1. Pt2Ba2Ge (C2/c): r2SCAN interband ε2 (3 eV) 8.7, interband ε2 (5 eV) 6.8
2. Ga5PtY3 (P-62m): r2SCAN interband ε2 (0.5 eV) 23, interband ε2 (0.75 eV) 24, interband ε2 (1 eV) 24, interband ε2 (1.25 eV) 20, interband ε2 (1.5 eV) 21, interband ε2 (2 eV) 32